DFT results

Formula  Symmetry  Method  Result
Rb₂MnI₄  P2₁/m  r2SCAN+U  D_calc 3.76 g/cm3; formation energy ΔEcp relative to the most competing phases -12 meV/atom
lutetium oxychloride  C2/m  r2SCAN meta-GGA  D_calc 6.41 g/cm3; cohesive energy 6.15 eV per atom
NbMnNiBe₃  R3m  r2SCAN meta-GGA  D_calc 6.03 g/cm3; formation energy ΔEcp relative to the most competing phases 30 meV/atom; cohesive energy 4.57 eV per atom; density of states at the Fermi level 0.49 per eV per atom
Ba₂ZnSb₂  Ibam  r2SCAN meta-GGA  D_calc 5.36 g/cm3; cohesive energy 3.21 eV per atom
Sc₂CF₂  P3̄m1  r2SCAN meta-GGA  D_calc 3.70 g/cm3; formation energy ΔEcp relative to the most competing phases -63 meV/atom; cohesive energy 6.18 eV per atom
TiNbAlB6  P-6m2  r2SCAN meta-GGA  D_calc 4.95 g/cm3; cohesive energy 6.39 eV per atom; density of states at the Fermi level 0.17 per eV per atom
SmMoTe5  P-1  r2SCAN meta-GGA  D_calc 6.94 g/cm3; formation energy ΔEcp relative to the most competing phases 41 meV/atom; density of states at the Fermi level 0.22 per eV per atom
LaZrPN₄  P2₁/m  r2SCAN meta-GGA  D_calc 5.74 g/cm3; formation energy ΔEcp relative to the most competing phases 42 meV/atom; cohesive energy 6.05 eV per atom